Calculations on Li7Nb8O24 in P1 with r2SCAN meta-GGA yield a mean electron effective mass of 23.00 m_e.